DFT results

amorphous silicon-carbon-oxygen-hydrogen (24 at.% Si, 52 at.% C, 5 at.% O and 19 at.% H, density 2.405 g/cm³) was studied in r2SCAN with HSE06's shift (remark: a learned potential made the glass; this method failed a lab check: refractive index), where its refractive index at 633 nm equals 2.824. Within r2SCAN with HSE06's shift, amorphous Si95Ti5 oxide (remark: a learned potential made the glass) is found to have a refractive index at 633 nm of 1.487.